First-principles data

With r²SCAN, we obtain for kagome CoSn an energy above the ground-state hull of 52 meV/atom, an E_coh of 3.94 eV/atom, an electronic density of states at the Fermi level N(E_F) of 0.51 per eV per atom, a γ_band of 2.40 mJ/(mol K²) and a density ρ of 8.62 g/cm³.

With r²SCAN, we obtain for YCu₈Ga₄ (I4/mmm) an energy above the ground-state hull of 61 meV/atom, an E_coh of 3.78 eV/atom, an electronic density of states at the Fermi level N(E_F) of 0.30 per eV per atom, a γ_band of 9.4 mJ/(mol K²) and a density ρ of 8.10 g/cm³.

With r²SCAN, we obtain for Sr2Ni3PtSb4 (P-4m2) an energy above the ground-state hull of 27 meV/atom, an E_coh of 3.98 eV/atom, an electronic density of states at the Fermi level N(E_F) of 0.55 per eV per atom, a γ_band of 13.0 mJ/(mol K²), a density ρ of 8.07 g/cm³ and a DFT+SOC formation energy of -0.627 eV/atom.

With r²SCAN, we obtain for Sc₂NbSi₂ (P4/mbm) an energy above the ground-state hull of 105 meV/atom, an E_coh of 5.48 eV/atom, an electronic density of states at the Fermi level N(E_F) of 0.35 per eV per atom, a γ_band of 4.20 mJ/(mol K²) and a density ρ of 4.38 g/cm³.